Simulation summary

crystal, symmetry, functional, result
Ru3Pt, "Imm2, no. 44", HSE, unit cell volume (8 atoms) 109.2 Å³
Pd3P2O8, "P-1, no. 2", r²SCAN, volume of the unit cell (13 atoms) 177.7 Å³